Simulation summary

| Crystal | Space group | Case | expt. | Theory | Remark | Result |
|---|---|---|---|---|---|---|
| K$_4$UO$_{10}$P$_2$(112) slab | P4$_2$/nmc | - | - | r2SCAN meta-GGA | - | surface energy γ 0.6 J/m² |
| AlAuTi | P6$_3$/mmc | - | - | r2SCAN meta-GGA | - | mean atoms-in-molecules (AIM) basin volume for Ti 11.2 Å3; mean atoms-in-molecules (AIM) basin volume for Au 29.5 Å3; mean atoms-in-molecules (AIM) basin volume for Al 8.4 Å3 |
| PbPt$_6$Ta | Amm2 | (100) in-plane biaxial strain of -0.5% | - | r2SCAN meta-GGA | - | DOS within ~0.4 eV of E$_F$ 0.492 states/eV per atom; strain energy 0.652 meV per atom; average in-plane stress (tensile positive) -1.242 GPa |
| Nb$_2$CrO$_6$ | P4$_2$/mnm | - | - | r²SCAN+U shifted to the HSE06 gap | - | real part of the refractive index at 589 nm with the electric field perpendicular to c 2.58; index of refraction for c-polarized light (589 nm) 3.61 |
| P6/mmm YCo$_5$(0001)/P$\bar{3}$m1 BaMg$_2$Bi$_2$(0001) interface | - | - | - | r²SCAN+rVV10 with HSE06 band edges | this method failed a lab check: a barrier's change between two metals on one substrate | barrier height Φ$_{Bn}$ 0.427 eV |
| R3m BaTiO$_3$(11$\bar{2}$0)/P31c Si$_3$N$_4$(10$\bar{1}$0) heterojunction | - | - | - | r²SCAN+rVV10 with HSE06 band edges | - | E$_v$(BaTiO$_3$) - E$_v$(Si$_3$N$_4$) -2.00 eV; E$_c$(BaTiO$_3$) - E$_c$(Si$_3$N$_4$) -4.48 eV |
| BiAg$_2$GeTe$_4$ | I$\bar{4}$2m | - | - | r²SCAN+rVV10 | - | reflection dip wavelength λ$_{dip}$ 500 nm; reflectance at the local minimum of the reflection spectrum 31 % |
| tetragonal SnMnLi₂Se₄ | No. 82 | - | SnMnLi2Se4 (orthorhombic): band gap 2.03 eV | SCAN | - | computed band gap 1.9 eV |
| Bi$_4$GaSr$_4$ | P4$_2$/nmc | - | - | r²SCAN+rVV10 | - | density of states at the Fermi level with spin-orbit coupling 0.33 per eV per atom |
| GaPtNb | F$\bar{4}$3m | - | - | r2SCAN meta-GGA | - | Frohlich constant for electrons 0.088; polaronic binding energy of a conduction electron 2.6 meV; electron polaron effective mass 0.16 m_0; Fröhlich α (holes) 0.143; polaronic binding energy of a hole 4.3 meV |
| ordered GaP$_{0.6}$As$_{0.4}$ | C2 | - | - | DFT-LDA | - | m$_e$* 0.07 m_0 |
| Ga6AsSb5 | R3 | - | - | MS0 | doubtful: it includes the strain energy of another functional's geometry | E$_f$ -0.2 eV/atom |